Computed values

Compound  Symmetry  Functional  Cell volume [Å³]  Number of formula units Z
GeSn₂N₄  Pm  PET-OMat-S (machine-learned potential)  213.8  2